Calculated properties

Eliashberg theory (on r2SCAN's linear response, with PBEsol's spin-orbit correction) run on Hf2V2C3 in #12 finished: electronic heat capacity coefficient calculated with r2SCAN, after any correction for spin-orbit interaction = 7.40 mJ/(mol K²), Tc (anisotropic Eliashberg, r2SCAN, any SOC correction included) = 0.0 K, electron-phonon coupling strength = 0.28, isotropic Eliashberg Tc = 0.0 K, λep⟨(ħω)²⟩ in r²SCAN, including any correction for spin–orbit coupling = 616 meV², r2SCAN logarithmically averaged phonon energy ħω_log, with the spin-orbit coupling correction if any = 32.8 meV
DD-RSH-CAM run on Sr6Y2Al4O15 in #5, N replacing O, site 2a at 0 0.5 0 finished: (0/+) level relative to the valence band maximum = 2.68 eV, (0/+) level's depth below the conduction band minimum = 4.79 eV, (-/0) level relative to the valence band maximum = 3.56 eV, (-/0) level's depth below the conduction band minimum = 3.90 eV